With DFT-r2SCAN, we obtain for CsKBe2O3 (space group C2/m) a unit cell volume (28 atoms) of 505.1 Å³.
Calculations on PtPbO3 (space group Fd-3m, cubic) with DFT-r2SCAN yield a conventional cell volume (80 atoms) of 1102 Å³.
With DFT-HSE06, we obtain for dichromium nitride (space group P-31m, trigonal) a conventional cell volume of 99.63 Å³ and a number of formula units Z of 3.
Calculations on V2MgO4 (space group P21/c, monoclinic) with PBE+U yield a unit cell volume of 149.5 Å³, a number of formula units Z of 2 and a volume per atom of 10.68 Å³.
Calculations on In4CdSb4S (space group R3m, rhombohedral) with DFT-PBEsol yield a volume of the unit cell (hexagonal axes) of 982.9 Å³ and a number of atoms in the cell of 30.
Calculations on In2GaP3 (space group I-4m2) with DFT-r2SCAN yield a volume of the unit cell (Z = 2) of 285.7 Å³.
With DFT-HSE06, we obtain for NbW2B6 (space group R-3m) a cell volume (hexagonal axes, 27 atoms) of 238.7 Å³.
With SevenNet-l3i5 (machine-learned potential), we obtain for PbPtSi (space group F-43m, cubic) a volume of the conventional unit cell of 262.6 Å³, a number of formula units Z of 4 and a volume per atom of 21.88 Å³.
Calculations on SrCoRh4P2 (space group Immm) with PET-OMat-S (machine-learned potential) yield a volume of the unit cell (16 atoms) of 246.4 Å³ and a volume per atom of 15.40 Å³.
Calculations on ordered BaS0.25Se0.75 (space group Pmmm, orthorhombic) with DFT-r2SCAN yield a volume of the conventional unit cell (8 atoms) of 286.6 Å³.
With PET-OMat-S (machine-learned potential), we obtain for Cu2SiSe3 (space group Cc) a unit cell volume of 510.8 Å³ and a number of atoms in the cell of 24.
With DFT-r2SCAN, we obtain for Na4Mg3Nb2O10 (space group P1) a cell volume V (19 atoms) of 222.5 Å³ and a volume per atom of 11.71 Å³.
With LAK, we obtain for delafossite AgAlO2 (space group R-3m) a cell volume (hexagonal axes) of 136.7 Å³ and a number of formula units Z of 3.
Calculations on MoTiN2 (space group Pmm2, orthorhombic) with SevenNet-0 (machine-learned potential) yield a unit cell volume (Z = 1) of 40.01 Å³.
With r2SCAN+rVV10, we obtain for SnMn3Ca3Ge2 (space group P4/nmm, tetragonal) a cell volume (Z = 2) of 401.6 Å³.
Calculations on In3Al2N5 (space group Cm) with vdW-DF-C09 yield a volume of the conventional unit cell of 270.3 Å³ and a number of formula units Z of 2.
Calculations on Al4CaSrO8 (space group Pm, monoclinic) with DFT-PBEsol yield a volume of the unit cell of 150.0 Å³, a number of atoms in the cell of 14 and a volume per atom of 10.71 Å³.
Calculations on lead sesquioxide (space group R-3, rhombohedral) with r2SCAN+rVV10 yield a unit-cell volume (hexagonal axes) of 507.0 Å³ and a number of formula units Z of 6.
Calculations on ordered ZnS0.5Se0.5 (space group P3m1, trigonal) with vdW-DF-C09 yield a unit-cell volume of 83.12 Å³ and a number of atoms in the cell of 4.
With DFT-PBEsol, we obtain for InGa2As3 (space group P3m1, trigonal) a cell volume V of 147.0 Å³, a number of formula units Z of 1 and a volume per atom of 24.50 Å³.
With DFT-r2SCAN, we obtain for ordered AlP0.5As0.5 (space group Pmn21, orthorhombic) a unit cell volume (8 atoms) of 173.0 Å³.
With DFT-PBEsol, we obtain for AlPtV (space group P63/mmc, hexagonal) a conventional cell volume (Z = 2) of 84.57 Å³.
Calculations on SnSiGe2 (space group P-4m2) with AM05 yield a unit-cell volume of 99.77 Å³ and a number of formula units Z of 1.
With DFT-PBEsol, we obtain for vanadium carbide (space group Immm, orthorhombic) a unit-cell volume of 34.95 Å³, a number of formula units Z of 2 and a volume per atom of 8.737 Å³.